DFT-r2SCAN run on triclinic Bi₂In₂O₃S₃ [P1] finished: effective mass of electrons = 0.47 m_0
WC run on trigonal B₂CaF₂O₃ [P31m] finished: effective mass of electrons = 0.66 m_0